Simulation summary

With LDA, we obtain for 3R-MoS2 [R3m, no. 160] a volume of the conventional unit cell (hexagonal axes, Z = 3) of 151.2 Å³.
Calculations on Ga2Lu [Imma, no. 74] with r²SCAN yield a volume of the conventional unit cell of 227.4 Å³ and a number of formula units Z of 4.
Calculations on Sn4Pd8Sc3Y [R-3m, no. 166] with r²SCAN yield a volume of the conventional unit cell (hexagonal axes, 48 atoms) of 864.5 Å³.
Calculations on HgCdSn2Se4 [P2/m, no. 10] with r²SCAN yield a volume of the conventional unit cell of 205.1 Å³ and a number of formula units Z of 1.
With r²SCAN, we obtain for Cu3SbTe4 [I-42m, no. 121] a volume of the conventional unit cell (16 atoms) of 445.8 Å³.
With r²SCAN, we obtain for TiCu2Br6 [C2/m, no. 12] a volume of the conventional unit cell (Z = 2) of 510.3 Å³.
Calculations on Zr8AlGa [P4/m] with r²SCAN yield a volume of the conventional unit cell of 215.0 Å³ and a number of formula units Z of 1.
Calculations on In3PdSr [I4mm, no. 107] with r²SCAN yield a volume of the conventional unit cell of 257.3 Å³ and a number of formula units Z of 2.
With PET-OMat-S (machine-learned potential), we obtain for Nb2AlMo [Fm-3m] a volume of the conventional unit cell of 271.8 Å³ and a number of formula units Z of 4.
With PBE, we obtain for MoWSi4 [Cmmm, no. 65] a volume of the conventional unit cell of 163.6 Å³ and a number of atoms in the cell of 12.
With r2SCAN+rVV10, we obtain for B2 MgLa a volume of the conventional unit cell of 62.18 Å³ and a number of atoms in the cell of 2.
With r²SCAN, we obtain for ULi6O6 [R-3m, no. 166] a volume of the conventional unit cell (hexagonal axes, 39 atoms) of 445.8 Å³.